Within MACE-MPA-0 (machine-learned potential), Pd8Al (I4/mmm) is found to have a unit cell volume of 273.6 Å³, a number of atoms in the cell of 18 and a volume per atom of 15.20 Å³. Within r²SCAN, Mn$_2$NiGe$_2$ (P$\bar{6}$m2, No. 187) is found to have a volume of the unit cell of 73.85 Å³ and a number of atoms in the cell of 5. Ru (Im-3m) was studied in MACE-MPA-0 (machine-learned potential), where its unit cell volume (2 atoms) equals 28.92 Å³ and its volume per atom equals 14.46 Å³. Within r²SCAN, tetragonal yttrium phosphate is found to have a cell volume of 286.3 Å³ and a number of atoms in the cell of 24. RbMn$_2$Br$_6$ (C2/m, No. 12) was studied in r²SCAN+U+rVV10, where its unit cell volume equals 616.0 Å³ and its number of formula units Z equals 2. K$_2$Ba$_4$S$_5$ (P$\bar{3}$m1, No. 164) was studied in r²SCAN+rVV10, where its volume of the conventional unit cell (11 atoms) equals 355.3 Å³. Within PBEsol, TiW (Cmme, No. 67) is found to have a unit-cell volume of 128.0 Å³ and a number of formula units Z of 4. Within PBE, Fe$_5$NiO$_8$ (F$\bar{4}$3m, No. 216) is found to have a cell volume of 586.4 Å³ and a number of formula units Z of 4. Within PBE, GeSi$_4$ (R$\bar{3}$m, No. 166) is found to have a cell volume V (hexagonal axes) of 630.3 Å³, a number of atoms in the cell of 30 and a volume per atom of 21.01 Å³. Na$_4$P$_2$Se$_6$ (P$\bar{1}$, No. 2) was studied in r²SCAN+rVV10, where its cell volume equals 311.9 Å³ and its number of atoms in the cell equals 12. Within r²SCAN+U, Ba$_3$Sr$_3$Cu$_6$Mn$_4$O$_8$S$_6$ (P1, No. 1) is found to have a cell volume V of 495.6 Å³ and a number of formula units Z of 1. CaCu$_2$Se$_2$ (P$\bar{3}$m1, No. 164) was studied in PBEsol, where its conventional cell volume (Z = 1) equals 94.32 Å³. Within r²SCAN, Sn$_6$S$_2$OTe$_3$ (C2/m, No. 12) is found to have a cell volume (24 atoms) of 632.4 Å³. Within HSE06, HgZnSi$_2$P$_4$ (I$\bar{4}$, No. 82) is found to have a unit-cell volume of 321.0 Å³, a number of formula units Z of 2 and a volume per atom of 20.06 Å³. Mo$_{12}$As$_3$P (Fm$\bar{3}$, No. 202) was studied in PET-MAD-S 1.6 (machine-learned potential), where its cell volume equals 947.4 Å³ and its number of formula units Z equals 4. Within r²SCAN, Sc2InGa2N5 (C2/m) is found to have a volume of the conventional unit cell of 217.7 Å³ and a number of atoms in the cell of 20. Within PBE, LaMnGe3 (P63/mmc) is found to have a unit-cell volume (Z = 2) of 193.4 Å³. Within r²SCAN50, In2Ga2As3Sb (P3m1) is found to have a volume of the conventional unit cell of 208.6 Å³ and a number of atoms in the cell of 8. Within PBEsol, Mg$_2$CoZn$_3$ (R$\bar{3}$m, No. 166) is found to have a unit cell volume (hexagonal axes, Z = 3) of 264.4 Å³. Within PBE+D3(BJ), 1T-platinum diselenide is found to have a unit cell volume (Z = 1) of 59.40 Å³ and a volume per atom of 19.80 Å³. GaAlP$_2$ (Pmc2$_1$, No. 26) was studied in PBEsol, where its unit-cell volume (8 atoms) equals 162.4 Å³. Cs$_2$BaPbCl$_6$ (P4/mmm, No. 123) was studied in PBE+D3, where its unit cell volume (10 atoms) equals 396.7 Å³. Within SevenNet-l3i5 (machine-learned potential), KLaZr$_2$O$_6$ (Amm2, No. 38) is found to have a cell volume of 295.1 Å³ and a number of atoms in the cell of 20. crichtonite-type BaMn$_3$Ti$_{18}$O$_{38}$ was studied in r²SCAN+U, where its unit-cell volume (hexagonal axes, Z = 3) equals 1980 Å³. Within r²SCAN, NaCaSb (Pnma, No. 62) is found to have a unit-cell volume (12 atoms) of 349.0 Å³. Within r²SCAN, MgZrTiB6 (P6mm) is found to have a conventional cell volume (Z = 1) of 85.50 Å³. Within r²SCAN+D3(BJ), zinc-blende gallium nitride (F$\bar{4}$3m, No. 216) is found to have a conventional cell volume of 92.82 Å³ and a number of atoms in the cell of 8. Within PET-OMAD-S (machine-learned potential), CrB-type YGe (Cmcm, No. 63) is found to have a volume of the unit cell (8 atoms) of 176.3 Å³. Ruddlesden–Popper Dy$_2$Ti$_2$O$_5$S$_2$ was studied in r²SCAN+rVV10, where its unit cell volume (Z = 2) equals 322.7 Å³ and its volume per atom equals 14.67 Å³. KAcSe$_4$ (P4/nbm, No. 125) was studied in r²SCAN+rVV10, where its unit cell volume equals 358.4 Å³ and its number of atoms in the cell equals 12. Sm-type terbium was studied in r²SCAN, where its unit cell volume (hexagonal axes) equals 292.9 Å³ and its number of atoms in the cell equals 9. Within PBEsol, RbLaZr$_2$S$_6$ (P4/mmm, No. 123) is found to have a cell volume (Z = 1) of 241.0 Å³.